DFT results

PET-OMat, by classical dynamics run on intermetallic Ti2MnFe3 [P63/mmc, hexagonal], temperature: 1200 finished: mean linear thermal expansion from 300 K to 1200 K in dynamics under a universal potential = 10.6 10⁻⁶/K